{"formula": "TaNbAs2", "sg": "Pmm2", "xc": "PBEsol", "unit-cell volume (8 atoms) [Å³]": 136.8}